Ba4Pb2HfO8 (I4/mmm, no. 139) by SevenNet-0 (machine-learned potential) (remark: doubtful: the cell and its end members may not have kept one structure) => formation energy referenced to the Fm-3m phases of Ba6HfO8 and Pb6HfO8 -11.07 meV/atom